orthorhombic V₅B₃C (Cmcm, orthorhombic)
functional: DFT (r2SCAN)
total magnetic moment per formula unit: 0.00 μB

rhombohedral ZrNiPd₂ (R3m, rhombohedral)
functional: DFT (r2SCAN)
magnetic moment: 0.00 μB per formula unit

orthorhombic Ca₃Ir₂Ga₂ (Pbcm, orthorhombic)
functional: DFT (r2SCAN)
net moment per formula unit: 0.00 μB

orthorhombic MnFeB₂ (Pmn2₁, orthorhombic)
functional: DFT (PBEsol)
magnetic moment: 3.06 μB per formula unit